First-principles data

Compound & Space group & Method & Remark & Result \\
\hline
hexagonal Lu₆Co₃₀P₁₉ & No. 174 & r²SCAN & - & magnetic moment 8.78 μB/formula unit \\
monoclinic La₃AsN & No. 12 & r2SCAN+rVV10 & - & magnetic moment 0.00 μB per formula unit \\
TiMoNi4 & F-43m & GGA-PBEsol & another spin order may be lower & magnetic moment 1.78 μB per formula unit \\
Sc2Cd2O & P4/nmm & r2SCAN+rVV10 & the magnetic order is undecided & total magnetic moment 0.23 μB/formula unit \\
Ca2Mo3O8 & R-3m & HSE & - & magnetic moment per formula unit 0.00 μB \\
cubic Y₁₂Co₆Pb & No. 204 & r²SCAN & - & total spin moment per formula unit 0.52 μB \\
tetragonal LiMgPd₂Sb₂ & No. 115 & r²SCAN & - & magnetic moment 0.00 μB per formula unit \\
orthorhombic MoRh₂ & No. 62 & r²SCAN & - & magnetic moment 0.00 μB per formula unit \\
trigonal KTaF₆ & No. 163 & r²SCAN & - & total spin moment per formula unit 0.00 μB \\
cubic VW₃ & No. 225 & r²SCAN & - & M_tot 0.00 μB per formula unit \\
tetragonal Li₂VSiO₅ & No. 129 & r2SCAN+U & - & total magnetic moment 0.00 μB/formula unit \\
tetragonal Pt₅AgP & No. 123 & r²SCAN & - & M_tot 0.00 μB per formula unit \\
tetragonal MgVIr₄Ga₂ & No. 123 & BEEF-vdW & another spin order may be lower & total spin moment per formula unit 1.03 μB \\
orthorhombic RbLaTi₂O₆ & No. 38 & r²SCAN & - & total spin moment 0.00 μB per formula unit \\
trigonal RbMnPuO₆ & No. 149 & r2SCAN+U & - & magnetic moment 4.00 μB/formula unit \\
rhombohedral Ca₄OCl₆ & No. 146 & GGA-PBE & - & net moment per formula unit 0.00 μB \\
tetragonal Na₇InS₃ & No. 129 & r2SCAN+rVV10 & - & net moment 0.08 μB/formula unit \\
ZrCu2 & P6/mmm & r²SCAN & - & net moment per formula unit 0.00 μB \\
monoclinic Ge₃Se₂Br₂ & No. 4 & r²SCAN & - & total spin moment per formula unit 0.00 μB \\
Mo3VS8 & P-6m2 & MS-B86bl & - & net magnetic moment 0.95 μB per formula unit \\
triclinic Au₂O₃Se₃S & No. 1 & HSE06+D3 & - & net moment per formula unit 0.00 μB \\
CsPrCdTe3 & Cmcm & GGA-PBE & 4f moments left out & total magnetic moment 0.00 μB/formula unit \\
FePSe & Immm & r²SCAN & another spin order may be lower & magnetic moment 1.77 μB per formula unit \\
tetragonal SrAu₂O₄ & No. 88 & HSEsol & - & total magnetic moment 0.00 μB per formula unit \\
tetragonal Li₂FeF₄ & No. 123 & r2SCANh & - & net moment 0.00 μB/formula unit \\
tetragonal LuOF & No. 129 & GGA-PBE & - & total spin moment 0.00 μB per formula unit \\
tetragonal Mn₇Pd₉ & No. 139 & r²SCAN & - & total magnetic moment 4.44 μB per formula unit \\
tetragonal TlPdPS₄ & No. 140 & r2SCAN+rVV10 & - & magnetic moment 0.00 μB/formula unit \\
monoclinic Sr₂BiScO₆ & No. 14 & HSE & - & magnetic moment 0.00 μB/formula unit \\
cubic Ni₄Zn₉ & No. 217 & r²SCAN & - & total spin moment 0.56 μB/formula unit \\
tetragonal GdSnO & No. 129 & optB86b-vdW+U & other calculations of this phase find no net moment & total spin moment 7.01 μB/formula unit \\
CoPtNi2 & P4mm & WC & another spin order may be lower & M_tot per f.u. 3.51 μB \\